1T-TiSe2 (P-3m1) / r²SCAN+D4 / cell volume V: 66.99 Å³ / number of formula units Z: 1